PBEsol+DMFT gives HfZrV2N4 in P3m1, No. 156 a γel of 19.088 mJ/(mol K²).